First-principles data

trigonal Li$_{2}$SrSiO$_{4}$ (space group No. 152); r2SCAN; root-mean-square displacement of Li along one axis at 0 K 0.078 Å; root-mean-square displacement of Sr along one axis at 0 K 0.039 Å; root-mean-square displacement of Si along one axis at 0 K 0.041 Å; root-mean-square displacement of O along one axis at 0 K 0.056 Å
orthorhombic InB$_{4}$O$_{7}$ (space group No. 31); r2SCAN; root-mean-square displacement of In along one axis at 0 K 0.040 Å; root-mean-square displacement of B along one axis at 0 K 0.048 Å; root-mean-square displacement of O along one axis at 0 K 0.049 Å
orthorhombic YMoB$_{4}$ (space group No. 55); r2SCAN; root-mean-square displacement of Y along one axis at 0 K 0.032 Å; root-mean-square displacement of Mo along one axis at 0 K 0.028 Å; root-mean-square displacement of B along one axis at 0 K 0.053 Å
MnP-type ZrTe; r2SCAN; root-mean-square displacement of Zr along one axis at 0 K 0.037 Å; root-mean-square displacement of Te along one axis at 0 K 0.035 Å
SrB6 (space group Pm-3m); r2SCAN; root-mean-square displacement of Sr along one axis at 0 K 0.040 Å; root-mean-square displacement of B along one axis at 0 K 0.053 Å
HoScO3 (space group Pnma); r2SCAN; root-mean-square displacement of Ho along one axis at 0 K 0.032 Å; root-mean-square displacement of Sc along one axis at 0 K 0.039 Å; root-mean-square displacement of O along one axis at 0 K 0.056 Å
orthorhombic LaGaOS$_{2}$ (space group No. 29); r2SCAN; root-mean-square displacement of La along one axis at 0 K 0.034 Å; root-mean-square displacement of Ga along one axis at 0 K 0.043 Å; root-mean-square displacement of O along one axis at 0 K 0.057 Å; root-mean-square displacement of S along one axis at 0 K 0.053 Å